Simulation summary

We ran crystal optics for second-harmonic generation (r²SCAN's bands, shifted to HSE06's gap) on RbPb(CO3)F in P-6m2 (wavelength: 1064) and found that its birefringence at a wavelength of 1064 nm is 0.129 and its min. phase-matched λ_2ω is 312 nm.
When gamma-AlTi (+3% (001) biaxial strain) is calculated with PET-OMAD-S (machine-learned potential), the minimum optical phonon frequency ω_min at the Γ point (imaginary modes negative) is 278.8 cm^-1.
We ran DFT-r2SCAN on Lu3Ru3GeAs2 in P3m1 and found that its heat of formation is -0.51 eV atom⁻¹.
When RbTcF8 in I4mm is calculated with DFT-r2SCAN, the mass density is 3.68 g/cm^3, the signed distance to the hull of all other phases (positive above) is -60 meV atom⁻¹ and the cohesive energy is 3.61 eV atom⁻¹.
We ran r²SCAN+rVV10 on As2KNbO8 in No. 148 and found that its V/N is 14.5 Å³/atom.
When InGaN2 in R3m (+2.4% uniaxial strain along [0001]) is calculated with DFT-PBEsol (remark: without LO-TO splitting), the ω_max(Γ) is 626 cm^-1.
When BaSb4Te2Th2 in No. 139 is calculated with r²SCAN+rVV10, the solar absorptance of a flat surface is 51 %, the Q_LSP (−ε′/ε″) at 633 nm is 0.00 and the reflectance (633 nm) is 38 %.
We ran HSEsol on Na2S4SiZn in No. 33 and found that its magnetic moment per atom is 0.00 Bohr magnetons per atom.